DFT (r2SCAN) gives InGaP2S8 [P222] a refractive indices for light polarised (along a) of 2.066, a refractive indices for light polarised (along b) of 2.042 and a refractive indices for light polarised (along c) of 1.928.
DFT (r2SCAN) predicts that MgAl2Te3Se [P1, no. 1] has a refractive indices for light polarised (at θ = 73° from z and φ = −82° from x) of 2.434, a refractive indices for light polarised (at θ = 89° from z and φ = 9° from x) of 2.451 and a refractive indices for light polarised (at θ = 17° from z and φ = 102° from x) of 2.487.
DFT (r2SCAN) predicts that Mg4Se3S [R3m, no. 160] has a refractive indices for light polarised (across c) of 2.035 and a refractive indices for light polarised (along c) of 2.031.
r2SCAN and r2SCAN+rVV10 gives ZnIn2Te2Se2 [P1, no. 1] a refractive indices for light polarised (at θ = 46° from z and φ = 108° from x) of 2.768, a refractive indices for light polarised (at θ = 78° from z and φ = 7° from x) of 2.779 and a refractive indices for light polarised (at θ = 46° from z and φ = −95° from x) of 2.881.
DFT (r2SCAN) predicts that Cd2BeO3 [Cmc21] has a refractive indices for light polarised (along a) of 2.117, a refractive indices for light polarised (along b) of 2.121 and a refractive indices for light polarised (along c) of 2.144.
DFT (r2SCAN) predicts that Zn3Se2S [Cc, no. 9] has a refractive indices for light polarised (at θ = 80° from z and φ = 180° from x) of 2.464, a refractive indices for light polarised (along b) of 2.465 and a refractive indices for light polarised (at θ = 10° from z and φ = 0° from x) of 2.466.